DFT results

Lu2S2Te (P-3m1) was studied in optB88-vdW, where its unit cell volume equals 126.4 Å³ and its number of atoms in the cell equals 5.
YAu2Al2 (I4/mmm) was studied in r²SCAN, where its unit cell volume equals 196.4 Å³ and its number of formula units Z equals 2.